We ran PBEsol on anhydrite (anhydrous calcium sulfate) (Cmcm) and found that its unit cell volume is 302.8 Å³ and its number of formula units Z is 4. When Bi2HgO4 (P-1) is calculated with r²SCAN+rVV10, the unit cell volume is 121.5 Å³ and the number of atoms in the cell is 7. When CuLuSe2 (P3m1) is calculated with PBEsol, the unit cell volume (Z = 1) is 99.77 Å³. When HgGaSbTe (I212121) is calculated with HSEsol, the unit cell volume is 496.0 Å³, the number of formula units Z is 4 and the volume per atom is 31.00 Å³. We ran r2SCAN on ruthenium diphosphide (Fm-3m) and found that its unit cell volume is 179.2 Å³ and its number of formula units Z is 4. When ZnSb2O3Cl2 (Pnma) is calculated with r²SCAN+D4, the unit cell volume (32 atoms) is 613.1 Å³. When body-centered cubic molybdenum is calculated with r²SCAN+rVV10, the unit cell volume (2 atoms) is 31.22 Å³ and the volume per atom is 15.61 Å³. When hexagonal rubidium magnesium trifluoride is calculated with PBEsol, the unit cell volume is 418.8 Å³ and the number of formula units Z is 6.